Calculated properties

* NbW₃Mo₂ [Imma, orthorhombic]: r2SCAN average volume per atom 16.1 Å^3/atom
* LaRh2In [P4/mmm]: r2SCAN average volume per atom 19.4 Å^3/atom
* Zr6InAl [Pm-3]: r2SCAN average volume per atom 21.9 Å^3/atom
* MgZnS2 [P3m1], 2 + 2 superlattice: PBEsol average volume per atom 20.8 Å^3/atom
* TiTe3 [P21/m], no spin: r2SCAN+rVV10 average volume per atom 27.2 Å^3/atom
* MgTi2Sn [P4/mmm]: r2SCAN average volume per atom 18.6 Å^3/atom
* LiPuF₆ [R3̄, rhombohedral]: r2SCAN average volume per atom 13.8 Å^3/atom
* SrCu₄S₃ [Cmcm, orthorhombic]: r2SCAN average volume per atom 17.1 Å^3/atom
* LiZnI3 [P-1]: r2SCAN+rVV10 average volume per atom 35.6 Å^3/atom
* NaAlCrF₆ [Imma, orthorhombic]: r2SCAN+U average volume per atom 12.7 Å^3/atom
* cobalt digermanide (CoGe₂) [Fm3̄m, cubic]: LDA average volume per atom 14.2 Å^3/atom
* Ni₃PtSi₄ [P2₁/m, monoclinic]: r2SCAN average volume per atom 12.7 Å^3/atom